First-principles data

1. PtTe5Y6 (C2/m): r2SCAN+rVV10 imaginary part of the dielectric constant due to interband transitions at 3 eV 6.0, imaginary part of the dielectric constant due to interband transitions at 5 eV 9.7
2. Au3Pd (I4/mmm): r²SCAN imaginary part of the dielectric constant due to interband transitions at 3 eV 9.7, imaginary part of the dielectric constant due to interband transitions at 5 eV 4.8